Calculated properties

r2SCAN+rVV10 predicts that AsAuS (No. 29) (at a temperature of 300 K) has a median speed of the phonons responsible for heat conduction along the easiest heat-flow direction of 2.0 km s⁻¹ and a median lifetime of the phonons responsible for heat conduction along the easiest heat-flow direction of 48 ps.
r2SCAN+U+rVV10 gives MoBr3 (P63/mcm) (at 300 K) a median speed of the phonons responsible for heat conduction along the easiest heat-flow direction of 2.8 km s⁻¹ and a median lifetime of the phonons responsible for heat conduction along the easiest heat-flow direction of 11 ps.